First-principles data

At the r2SCAN level, Nb14CoAl6C7 in P63/m, No. 176 shows a formation energy per atom of -0.5 eV atom⁻¹. At the r2SCAN level, CaAu6Zn in P4/mmm, No. 123 shows a volume per atom of 20 Å³/atom. According to r2SCAN, Sr2Ni2Cu15 in R-3m, No. 166 has a width of the photon-energy range with hyperbolic dispersion of 0.00 eV and a mean imaginary dielectric constant ε₂ due to interband transitions at wavelengths of 800 to 2500 nm of 40. At the HSE06 level, Cu(Hg) in AgHg2GaTe4 in I-42m, No. 121 (site fraction 1/8) (remark: doubtful: it includes the strain energy of another functional's geometry) shows a ΔE_sub of 0.7 eV. According to r2SCAN+U, V5O12 in P21/c has a DOS effective mass md* of the conduction band of 3.3 m0, an effective density of states for electrons at T = 300 K of 1.5e+20 per cm³, a splitting between the lowest CB and the next like-spin CB of 0.00 eV, an energy separation to the opposite-spin conduction band minimum of 0.09 eV, a hole effective mass of 9.6 m0 and a density of states effective mass of holes of 7.4 m0. According to r2SCAN+SOC, Cs3Y2Br9 in R-3c, No. 167 has a spin splitting ΔEVB of 0.00 meV, a VB spin-splitting coefficient α of 0.00 eV Å, a spin splitting ΔCB of 0.00 meV and a spin-splitting parameter α of the conduction band of 0.00 eV Å. According to r2SCAN+rVV10, a magnesium tungstate (110) (P2/c)/CuBSe2(110) (I-42d) stack has an ideal work of separation (W_sep) of 0.640 J/m², a d_min (film–substrate) of 1.43 Å and an interfacial dipole shift of -0.309 eV. At the HSE06+SOC level, holes in ZrTi2Pt4Sb4 in I-42m, No. 121 shows a thermopower at 300 K for a doping level of 1e+18 cm⁻³ of 600 μV/K, a thermopower at 300 K for a doping level of 1e+19 cm⁻³ of 403 μV/K, a thermopower at 300 K for a doping level of 1e+20 cm⁻³ of 218 μV/K and a thermopower at 300 K for a doping level of 1e+21 cm⁻³ of 89 μV/K. At the r2SCAN+SOC level, Ti5NbAl2 in I4/mmm shows an orbital moment per Nb atom (M ∥ c) of -0.005 Bohr magnetons and a m_orb(Nb) for M ∥ a of -0.005 Bohr magnetons. At the r2SCAN level, Sr2InTiS5 in Cmc21, No. 36 shows a mean local plus induced spin moment per Ti atom of 1 Bohr magnetons. According to r2SCAN+rVV10 with HSE06 band edges, the zirconium silicon sulfide–ML hafnium disulfide interface (remark: this method failed a lab check: a barrier's change between two contacts, against spectra) has an n-type SBH of 0.274 eV and a p-type SBH of 1.78 eV. According to r2SCAN, TaW3Mo4 in Immm, No. 71 has a Ta 5d contribution to N(EF) in states per eV per Ta atom of 0.31, a W 5d contribution to N(EF) in states per eV per W atom of 0.33 and a Mo 4d contribution to N(EF) in states per eV per Mo atom of 0.39.